LaNi₂SnAs (space group P4/nmm) | r2SCAN | imaginary part of the dielectric constant due to interband transitions at 3 eV 8.4 | imaginary part of the dielectric constant due to interband transitions at 5 eV 9.2
Cu₂AlSe₂S (space group Cc) | r2SCAN | Cu RMS displacement per axis at 298 K 0.118 Å | Al RMS displacement per axis at 298 K 0.099 Å | Se RMS displacement per axis at 298 K 0.099 Å | S RMS displacement per axis at 298 K 0.095 Å